1. Be3Zn3S5Se (space group P3m1): GGA-PBEsol unit cell volume 205.7 Å³, number of formula units Z 1, volume per atom 17.14 Å³